Calculated properties

| Crystal | Symmetry | System | Method | Remark | Substitution energy [eV] |
|---|---|---|---|---|---|
| TiTa2Mo6 | P-31m | Cr substituting for Mo (CrMo), substitution level 1/18 | r²SCAN+rVV10 | - | 0.79 |
| SrLaNiO4 | I4mm | Cd substituting for Ni (CdNi), substitution level 1/5 | PBEsol | doubtful: two programs disagree under PBEsol | 1.32 |